Computed values

Sc2PdZn (P4/mmm)
functional: BEEF-vdW
unit cell volume (4 atoms): 74.70 Å³
volume per atom: 18.68 Å³

BaHg2 (Imma)
functional: DFT-PBEsol
unit cell volume: 356.0 Å³
number of atoms in the cell: 12

cesium tin(IV) iodide (Cs2SnI6) (Fm-3m)
functional: B3LYP
unit cell volume: 1880 Å³
number of atoms in the cell: 36

WTiC2 (P31m)
functional: r2SCAN+SOC
unit cell volume: 134.9 Å³
number of atoms in the cell: 12

La2NiTiO6 (Fm-3m)
functional: DFT-PBEsol
remark: not the ground state
unit cell volume (Z = 4): 464.2 Å³

BaRh2Sn (Pmmn)
functional: MACE-MPA-0 (machine-learned potential)
unit cell volume: 205.2 Å³
number of atoms in the cell: 8

MgGaSbSe (Pmn21)
functional: DFT-PBE
unit cell volume (Z = 2): 230.1 Å³

elpasolite cesium sodium bismuth chloride
functional: r2SCAN+rVV10
unit cell volume (Z = 4): 1248 Å³
volume per atom: 31.20 Å³